B$_{6}$C in Cmcm, no. 63 was studied in DFT (r2SCAN), where its unit cell volume equals 432.9 Å³ and its number of formula units Z equals 8.

FeNi$_{5}$ in Cmmm, no. 65 was studied in MACE-MPA-0 (machine-learned potential), where its cell volume (Z = 2) equals 133.0 Å³.

A-type Y2O3 in P-3m1 was studied in DFT-PBE, where its cell volume (5 atoms) equals 68.83 Å³.

Within DFT (LDA), NaTlFe2S4 in Cm (remark: not the ground state; doubtful) is found to have a unit-cell volume of 303.9 Å³ and a number of formula units Z of 2.

AgCeEuTe$_{3}$ in Cmcm, no. 63 was studied in r2SCAN+rVV10, where its unit cell volume equals 754.8 Å³ and its number of atoms in the cell equals 24.

CSi$_{6}$Sn$_{3}$ in Imm2, no. 44 was studied in PET-OMat-S (machine-learned potential), where its cell volume equals 443.1 Å³ and its number of formula units Z equals 2.

Within RPBE, Hg$_{3}$Mg$_{2}$Se$_{5}$ in Imm2, no. 44 is found to have a cell volume of 598.1 Å³ and a number of atoms in the cell of 20.

Within DFT (r2SCAN), Cu$_{2}$ZnZr in Fm-3m, no. 225 is found to have a cell volume V of 233.8 Å³ and a number of formula units Z of 4.

Within r2SCAN+rVV10, NO$_{2}$Zr$_{5}$ in C2/c, no. 15 is found to have a unit-cell volume of 477.4 Å³, a number of formula units Z of 4 and a volume per atom of 14.92 Å³.

Within DFT (r2SCAN), As$_{6}$BeZn$_{8}$ in Cmm2, no. 35 is found to have a conventional cell volume (60 atoms) of 1126 Å³.

Within HSE12, V3Rh5 in Amm2 is found to have a volume of the unit cell of 209.6 Å³, a number of formula units Z of 2 and a volume per atom of 13.10 Å³.

Ge4Re3Te3 in Im-3m was studied in r2SCAN+rVV10, where its cell volume V equals 759.2 Å³ and its number of atoms in the cell equals 40.

Fe$_{2}$N$_{2}$Nb in P-3, no. 147 was studied in r2SCAN+rVV10, where its unit cell volume equals 170.9 Å³ and its number of atoms in the cell equals 15.

MoO$_{6}$W in P4mm, no. 99 was studied in DFT-PBEsol, where its cell volume V (8 atoms) equals 111.3 Å³.

Within optB88-vdW, CsCl-type IrZr is found to have a unit cell volume of 36.06 Å³ and a number of atoms in the cell of 2.

Within DFT (r2SCAN), Al$_{5}$As$_{4}$Bi in I-4, no. 82 is found to have a cell volume V (Z = 2) of 488.6 Å³.

Within hybrid DFT (HSE06), Br$_{6}$LaNaPb in P3, no. 143 is found to have a unit cell volume (9 atoms) of 264.1 Å³.

kesterite CZSiS was studied in PET-OMat-S (machine-learned potential), where its unit cell volume (16 atoms) equals 293.6 Å³.

Within DFT (LDA), Cl$_{6}$Mg$_{2}$Pb in P-31m, no. 162 is found to have a volume of the unit cell of 212.1 Å³, a number of formula units Z of 1 and a volume per atom of 23.57 Å³.

AgGe$_{2}$Te$_{4}$Y in R3m, no. 160 was studied in DFT (r2SCAN), where its unit cell volume (hexagonal axes, 24 atoms) equals 722.6 Å³.

Within r2SCAN+U, brownmillerite-type Ca$_{2}$Co$_{2}$O$_{5}$ in Pbcm, no. 57 is found to have a conventional cell volume (Z = 8) of 855.4 Å³.

Within PET-OMat-S (machine-learned potential), AlAsBi$_{4}$Ga$_{4}$ in Imm2, no. 44 is found to have a unit cell volume of 632.8 Å³, a number of atoms in the cell of 20 and a volume per atom of 31.64 Å³.

Within DFT (r2SCAN), As$_{3}$CsSi$_{25}$ in P3m1, no. 156 is found to have a unit-cell volume (29 atoms) of 614.8 Å³.

CePO$_{4}$ (cerium orthophosphate) in P2$_{1}$/c, no. 14 was studied in r2SCAN0, where its unit cell volume equals 298.6 Å³ and its number of atoms in the cell equals 24.